Simulation summary

FeAuSb4 in P2/m
functional: r2SCAN
shortest Fe–X distance (X in the first shell): 2.449 Å
longest Fe–neighbour distance in the first coordination sphere: 2.557 Å